DFT results

Compound  Space group  Functional  Remark  Result
Nb3Ru5Co4  Pmmm  PBEsol  -  conventional cell volume 157.4 Å³; number of formula units Z 1; volume per atom 13.12 Å³
CuC2N3  Pnma, #62  PET-OMat-S (machine-learned potential)  doubtful: it relaxed to a cell whose proportions differ from the given one's by over 8%  unit cell volume (24 atoms) 448.9 Å³
Hf3Rh  Pm-3n, #223  BLYP  -  unit cell volume (8 atoms) 162.4 Å³; volume per atom 20.30 Å³
Pb2HgSnBr8  P2/m, #10  r2SCAN+rVV10  -  cell volume V (12 atoms) 408.4 Å³
FeNiB2  Imma, #74  PBEsol  -  unit cell volume (Z = 4) 124.1 Å³; volume per atom 7.755 Å³
HgCd4  P-3m1  r²SCAN  -  volume of the conventional unit cell 113.2 Å³; number of formula units Z 1; volume per atom 22.64 Å³
Mg4TeSSe2  I-42m, #121  PBEsol  -  volume of the conventional unit cell 428.4 Å³; number of formula units Z 2
HgZnO2  C222, #21  r²SCAN  -  unit cell volume 344.6 Å³; number of formula units Z 6